DFT results

With PBE, we obtain for W$_{2}$GeSi$_{3}$ (Imma, No. 74) a unit cell volume of 338.8 Å³ and a number of formula units Z of 4.

Calculations on CoRb$_{2}$O$_{3}$ (Cmme, No. 67) with HSE06 yield a unit-cell volume (24 atoms) of 487.0 Å³.

With r2SCAN+rVV10, we obtain for GaAgGeSe$_{4}$ (I$\bar{4}$, No. 82) a cell volume (14 atoms) of 347.5 Å³ and a volume per atom of 24.82 Å³.

Calculations on Pd2In (Pnma) with PET-OMat-S (machine-learned potential) yield a conventional cell volume (Z = 4) of 204.4 Å³.

With r2SCAN, we obtain for FeSi2 (Cmce) a unit-cell volume (Z = 16) of 586.6 Å³.

Calculations on talc (Mg$_{3}$Si$_{4}$O$_{12}$H$_{2}$) (P$\bar{1}$, No. 2) with r2SCAN+rVV10 yield a cell volume V of 221.8 Å³, a number of atoms in the cell of 21 and a volume per atom of 10.56 Å³.

Calculations on Ti$_{5}$ZrHfSc (Amm2, No. 38) with MACE-MPA-0 (machine-learned potential) yield a unit cell volume of 307.7 Å³ and a number of atoms in the cell of 16.

Calculations on La4BCl4 (C2/m) with r2SCAN+rVV10 yield a unit cell volume (Z = 2) of 483.3 Å³.

Calculations on Ni$_{2}$CoV$_{3}$P$_{6}$O$_{24}$ (P1, No. 1) with r2SCAN+U yield a unit cell volume (Z = 1) of 422.6 Å³.

With r2SCAN, we obtain for Al$_{2}$MgGe$_{2}$ (P$\bar{3}$m1, No. 164) a volume of the conventional unit cell of 97.95 Å³, a number of formula units Z of 1 and a volume per atom of 19.59 Å³.

With PBE+U, we obtain for V$_{2}$MnLi$_{2}$O$_{7}$ (Cmcm, No. 63) a unit-cell volume of 491.0 Å³ and a number of formula units Z of 4.

With LDA, we obtain for PbRuSr$_{2}$O$_{6}$ (P4/mmm, No. 123) (remark: doubtful: the run may have ended in a false, metastable or unconverged electronic or spin state) a unit cell volume (Z = 1) of 133.7 Å³.

With CHGNet 0.3.0+D3(BJ) (machine-learned potential), we obtain for 3R-molybdenum disulphide (R3m, No. 160) a unit cell volume (hexagonal axes) of 157.0 Å³ and a number of atoms in the cell of 9.

Calculations on CuTa (P$\bar{6}$m2, No. 187) with PET-OMat-S (machine-learned potential) yield a unit cell volume (2 atoms) of 31.01 Å³.

Calculations on Sn$_{2}$CdZnSb$_{4}$ (I$\bar{4}$, No. 82) with WC yield a cell volume V of 533.7 Å³, a number of formula units Z of 2 and a volume per atom of 33.35 Å³.

Calculations on rock-salt neodymium monoselenide (Fm$\bar{3}$m, No. 225) with MACE-MPA-0 (machine-learned potential) yield a volume of the unit cell of 213.7 Å³ and a number of formula units Z of 4.

Calculations on Zn$_{2}$SeTe (P3m1, No. 156) with PBE yield a volume of the conventional unit cell of 106.0 Å³ and a number of formula units Z of 1.

Calculations on Nb$_{2}$ZrSiC$_{4}$ (P3m1, No. 156) with PBEsol yield a volume of the unit cell of 108.1 Å³, a number of formula units Z of 1 and a volume per atom of 13.51 Å³.

Calculations on Hf3SnC (Pm-3m) with PBEsol yield a unit cell volume (Z = 1) of 89.36 Å³.

With HSE06, we obtain for SrSnSSe (Pmm2) a unit-cell volume (Z = 1) of 114.0 Å³ and a volume per atom of 28.49 Å³.

With r2SCAN, we obtain for PbCuLa (P6$_{3}$/mmc, No. 194) a unit cell volume of 155.3 Å³ and a number of formula units Z of 2.

Calculations on La2Zr2O5Te2 (I4/mmm) with r2SCAN+D3(BJ)-ATM yield a unit cell volume of 454.1 Å³ and a number of formula units Z of 2.

With PBE, we obtain for AlB2-type vanadium diboride (P6/mmm, No. 191) a unit cell volume (3 atoms) of 23.52 Å³ and a volume per atom of 7.839 Å³.

Calculations on Cd$_{2}$SSe (P3m1, No. 156) with PET-OMAD-S+D3(BJ) (machine-learned potential) yield a cell volume of 102.4 Å³ and a number of formula units Z of 1.

With HSE06, we obtain for Ni$_{5}$Ti (Cmmm, No. 65) a volume of the unit cell of 132.7 Å³ and a number of atoms in the cell of 12.

With SCAN, we obtain for GaAu$_{2}$Sr (R$\bar{3}$m, No. 166) a conventional cell volume (hexagonal axes) of 278.3 Å³ and a number of atoms in the cell of 12.

Calculations on Hg$_{2}$Zn$_{2}$SeTe$_{3}$ (Pmm2, No. 25) with SevenNet-0 (machine-learned potential) yield a unit cell volume of 252.1 Å³ and a number of formula units Z of 1.

With r2SCAN, we obtain for Pt3Cd7 (Im-3m) a unit cell volume (Z = 4) of 850.7 Å³.

Calculations on Na2LaBiO4 (C2) with r2SCAN+rVV10 yield a unit cell volume of 243.0 Å³ and a number of formula units Z of 2.

Calculations on Mg$_{2}$Nd$_{5}$ (C2/c, No. 15) with r2SCAN+rVV10 yield a volume of the unit cell of 880.0 Å³ and a number of atoms in the cell of 28.

Calculations on pyrite-type NiS2 (Pa-3) with LDA yield a unit cell volume (Z = 4) of 163.6 Å³.

With PBEsol, we obtain for Hg$_{2}$Cd$_{3}$S$_{5}$ (I$\bar{4}$m2, No. 119) a cell volume V (20 atoms) of 499.3 Å³ and a volume per atom of 24.97 Å³.